Computed values

1. Ga5AlAs4Sb2 (space group Pmm2): PBEsol lowest zone-centre optic mode frequency (negative when imaginary) 46.62 cm-1
2. chromium titanium oxide (Cr<sub>2</sub>Ti<sub>7</sub>O<sub>17</sub>) (space group P-1): r2SCAN+U spacing between the uppermost valence band and the next one of like spin 0.24 eV
3. intermetallic Y<sub>2</sub>PdPt<sub>3</sub>Ga<sub>2</sub> (space group P3m1): r2SCAN ΔE<sub>f</sub> -1.1 eV per atom
4. niobium germanide (NbGe) (space group P2<sub>1</sub>3): r2SCAN F<sub>vib</sub>(50 K) 33 meV/atom, F<sub>vib</sub>(100 K) 30 meV/atom, F<sub>vib</sub>(200 K) 13 meV/atom, F<sub>vib</sub>(298 K) -15 meV/atom, F<sub>vib</sub>(600 K) -142 meV/atom, F<sub>vib</sub>(1000 K) -370 meV/atom